orthorhombic Mo4W3Ta (space group Pmmm, orthorhombic) by DFT-r2SCAN -> formation energy relative to the convex hull 1 meV/atom, cohesive energy of the solid 6.88 eV/atom, D(EF) 0.44 per eV per atom, unenhanced Sommerfeld coefficient γ 8.24 mJ/(mol K²), ρ 14.5 g/cc, ΔEf with SOC -0.076 eV/atom
tetragonal BiSr3Se4 (space group I4/mmm, tetragonal) by r²SCAN+rVV10 -> formation energy relative to the convex hull 79 meV/atom, cohesive energy of the solid 4.20 eV/atom, D(EF) 0.11 per eV per atom, unenhanced Sommerfeld coefficient γ 2.16 mJ/(mol K²), ρ 5.45 g/cc, ΔEf with SOC -1.823 eV/atom
orthorhombic Zn3RhSc4 (space group Pmmm, orthorhombic) by DFT-r2SCAN -> formation energy relative to the convex hull 10 meV/atom, cohesive energy of the solid 3.81 eV/atom, D(EF) 0.68 per eV per atom, unenhanced Sommerfeld coefficient γ 12.80 mJ/(mol K²), ρ 5.53 g/cc
monoclinic MgSr (space group C2/m, monoclinic) by DFT-r2SCAN -> formation energy relative to the convex hull 65 meV/atom, cohesive energy of the solid 1.77 eV/atom, D(EF) 0.71 per eV per atom, unenhanced Sommerfeld coefficient γ 3.34 mJ/(mol K²), ρ 2.51 g/cc
tetragonal ZnRu4Y5 (space group P4/mmm, tetragonal) by DFT-r2SCAN -> formation energy relative to the convex hull 16 meV/atom, cohesive energy of the solid 5.06 eV/atom, D(EF) 0.66 per eV per atom, unenhanced Sommerfeld coefficient γ 15.6 mJ/(mol K²), ρ 7.52 g/cc
hexagonal MnVSi (space group P-62m, hexagonal) by DFT-r2SCAN -> formation energy relative to the convex hull 41 meV/atom, cohesive energy of the solid 4.63 eV/atom, D(EF) 0.65 per eV per atom, unenhanced Sommerfeld coefficient γ 4.59 mJ/(mol K²), ρ 5.82 g/cc
cubic NpPaCs2Se6 (space group Fm-3m, cubic) by r²SCAN+rVV10 -> formation energy relative to the convex hull 46 meV/atom, cohesive energy of the solid 4.47 eV/atom, D(EF) 0.63 per eV per atom, unenhanced Sommerfeld coefficient γ 14.8 mJ/(mol K²), ρ 6.02 g/cc, ΔEf with SOC -1.525 eV/atom
triclinic Rh2Nb2Ta7 (space group P-1, triclinic) by DFT-r2SCAN -> formation energy relative to the convex hull 80 meV/atom, cohesive energy of the solid 7.42 eV/atom, D(EF) 0.75 per eV per atom, unenhanced Sommerfeld coefficient γ 19.5 mJ/(mol K²), ρ 14.61 g/cc, ΔEf with SOC -0.200 eV/atom
rhombohedral Hf2MgSc4 (space group R-3m, rhombohedral) by DFT-r2SCAN -> formation energy relative to the convex hull 43 meV/atom, cohesive energy of the solid 4.33 eV/atom, D(EF) 0.72 per eV per atom, unenhanced Sommerfeld coefficient γ 11.90 mJ/(mol K²), ρ 5.59 g/cc, ΔEf with SOC 0.028 eV/atom
monoclinic SnIn2Mg8 (space group C2/m, monoclinic) by DFT-r2SCAN -> formation energy relative to the convex hull 58 meV/atom, cohesive energy of the solid 2.07 eV/atom, D(EF) 0.38 per eV per atom, unenhanced Sommerfeld coefficient γ 9.9 mJ/(mol K²), ρ 3.64 g/cc, ΔEf with SOC -0.095 eV/atom
tetragonal AlCa2SrO (space group P4/mmm, tetragonal) by DFT-r2SCAN -> formation energy relative to the convex hull 59 meV/atom, cohesive energy of the solid 3.82 eV/atom, D(EF) 0.52 per eV per atom, unenhanced Sommerfeld coefficient γ 6.15 mJ/(mol K²), ρ 2.89 g/cc
cubic Cu4MgY (space group F-43m, cubic) by DFT-r2SCAN -> formation energy relative to the convex hull 0.0 meV/atom, cohesive energy of the solid 3.79 eV/atom, D(EF) 0.39 per eV per atom, unenhanced Sommerfeld coefficient γ 5.58 mJ/(mol K²), ρ 6.62 g/cc